CCoLu (No. 131), double counting: fixed, bands: pbesol, kelvin: 300; PBEsol+DMFT at 300 K with a fixed double counting; spectral weight on magnetic ions normalised to the total at the poorer edge of the DMFT energy gap, assigned 0 if there is no gap or a broad band sets it 0.00 %
tetragonal BMo₂; PBEsol+DMFT at 600 K with a fixed double counting; spectral weight on magnetic ions normalised to the total at the poorer edge of the DMFT energy gap, assigned 0 if there is no gap or a broad band sets it 0.00 %
ZrCrAs2 (P-3m1); r2SCAN+DMFT at 600 K with a fixed double counting; spectral weight on magnetic ions normalised to the total at the poorer edge of the DMFT energy gap, assigned 0 if there is no gap or a broad band sets it 0.00 %
MgN₆NiTi₄ (No. 11), double counting: fixed, bands: pbesol, kelvin: 600; PBEsol+DMFT at 600 K with a fixed double counting; spectral weight on magnetic ions normalised to the total at the poorer edge of the DMFT energy gap, assigned 0 if there is no gap or a broad band sets it 0.00 %
FeGa₄LaZn₂ (No. 115), double counting: fixed, bands: r2scan, kelvin: 600; r2SCAN+DMFT at 600 K with a fixed double counting; spectral weight on magnetic ions normalised to the total at the poorer edge of the DMFT energy gap, assigned 0 if there is no gap or a broad band sets it 0.00 %
CuNi2S4 (Fd-3m), double counting: fixed, kelvin: 600; PBEsol+DMFT at 600 K with a fixed double counting; spectral weight on magnetic ions normalised to the total at the poorer edge of the DMFT energy gap, assigned 0 if there is no gap or a broad band sets it 0.00 %
Co4Ga3Ge (R3); PBEsol+DMFT at 600 K with a fixed double counting; spectral weight on magnetic ions normalised to the total at the poorer edge of the DMFT energy gap, assigned 0 if there is no gap or a broad band sets it 0.00 %
BiPd₆Se₂ (No. 107); PBEsol+DMFT at 600 K with a fixed double counting; spectral weight on magnetic ions normalised to the total at the poorer edge of the DMFT energy gap, assigned 0 if there is no gap or a broad band sets it 0.00 %
Ti5V2N8 (C2/m), double counting: following, bands: r2scan, kelvin: 600; r2SCAN+DMFT at 600 K; spectral weight on magnetic ions normalised to the total at the poorer edge of the DMFT energy gap, assigned 0 if there is no gap or a broad band sets it 0.00 %
YCr2Si2 (I4/mmm), j: 0.6, double counting: fixed, bands: pbesol, kelvin: 600; PBEsol+DMFT at 600 K with J = 0.6 eV and a fixed double counting; spectral weight on magnetic ions normalised to the total at the poorer edge of the DMFT energy gap, assigned 0 if there is no gap or a broad band sets it 0.00 %
Fe₇Mn (No. 229); r2SCAN+DMFT at 600 K with a fixed double counting; spectral weight on magnetic ions normalised to the total at the poorer edge of the DMFT energy gap, assigned 0 if there is no gap or a broad band sets it 0.00 %
MoCrAl2Ge2 (C2), j: 0.58, double counting: fixed, bands: pbesol, kelvin: 600; PBEsol+DMFT at 600 K with J = 0.58 eV and a fixed double counting; spectral weight on magnetic ions normalised to the total at the poorer edge of the DMFT energy gap, assigned 0 if there is no gap or a broad band sets it 0.00 %